Simulation summary

Compound, Space group, Theory, Result
YSc2InN4, I-4m2, DFT-PBEsol, unit cell volume 197.4 Å³; number of formula units Z 2
rhombohedral Y4Zn2As2O5, #166, DFT-r2SCAN, "unit cell volume (hexagonal axes, 39 atoms) 613.5 Å³; volume per atom 15.73 Å³"
tetragonal Mn2CoP2, #115, DFT-r2SCAN, unit cell volume 67.25 Å³; number of atoms in the cell 5; volume per atom 13.45 Å³
rhombohedral K2EuBe2F8, #166, DFT-r2SCAN, unit cell volume (hexagonal axes) 511.3 Å³; number of atoms in the cell 39
monoclinic calcium diantimonide, #11, r2SCAN+rVV10, unit cell volume 172.1 Å³; number of formula units Z 2
orthorhombic ScPb2NbO6, #38, DFT-r2SCAN, unit cell volume 280.0 Å³; number of atoms in the cell 20
Ti2Pt2S3Se5, Pm, r2SCAN+rVV10, unit cell volume (12 atoms) 252.8 Å³
orthorhombic ScHfB4, #71, DFT-r2SCAN, unit cell volume 119.3 Å³; number of formula units Z 2
SrPbSO6, P312, BEEF-vdW, unit cell volume 126.6 Å³; number of atoms in the cell 9; volume per atom 14.06 Å³
ZrSiO4, Imm2, MACE-MPA-0+D3(BJ) (machine-learned potential), unit cell volume (24 atoms) 588.1 Å³
U3As4, R-3m, DFT-PBE, unit cell volume (hexagonal axes) 552.9 Å³; number of atoms in the cell 21
tetragonal BaAu2AlSn, #129, DFT-r2SCAN, unit cell volume 244.2 Å³; number of formula units Z 2
rhombohedral CsInO2, #166, DFT-PBEsol, "unit cell volume (hexagonal axes, 12 atoms) 200.0 Å³"
tetragonal Ag2ZnGeTe4, #121, DFT-r2SCAN, unit cell volume (16 atoms) 489.9 Å³
hexagonal Cu2As, #189, DFT-r2SCAN, unit cell volume (Z = 3) 129.4 Å³; volume per atom 14.38 Å³
rhombohedral ordered Si0.2Ge0.8, #160, MS2, unit cell volume (hexagonal axes) 670.2 Å³; number of atoms in the cell 30; volume per atom 22.34 Å³
rhombohedral ZnAl4As4Se, #160, DFT-PBEsol, "unit cell volume (hexagonal axes, 30 atoms) 682.8 Å³"
Y2Fe3Al, R-3m, DFT-r2SCAN, "unit cell volume (hexagonal axes, 18 atoms) 315.2 Å³"
monoclinic BaSi4O9, #5, DFT-r2SCAN, unit cell volume (Z = 2) 318.1 Å³; volume per atom 11.36 Å³
FePt2Cu, P4/mmm, HISS, unit cell volume (Z = 1) 56.31 Å³
B1 lanthanum mononitride, -, DFT-PBE, unit cell volume 149.8 Å³; number of atoms in the cell 8; volume per atom 18.73 Å³
monoclinic tetrafluorogermane, #15, rVV10, unit cell volume (20 atoms) 285.5 Å³
CoPt2Si6, P-3m1, SCAN, unit cell volume 130.5 Å³; number of formula units Z 1
Y2NbMnSi2, P-4m2, DFT-r2SCAN, unit cell volume 120.3 Å³; number of formula units Z 1